Computed values

Formula, Space group, Functional, N(E) within ~0.2 eV of EF [states/eV per atom], G_Hill [GPa], Polycrystalline Young's modulus (Hill) [GPa], VRH Poisson's ratio
HfNbSeTe3, "Pm, No. 6", r2SCAN+rVV10, 0.503, 23.14, 55.88, 0.208